First-principles data

crystal & symmetry & theory & cell volume (4 atoms) [Å³] & volume per atom [Å³] \\
\hline
cubic CdAu3 & Pm-3m & GGA-PBE & 74.09 & 18.52 \\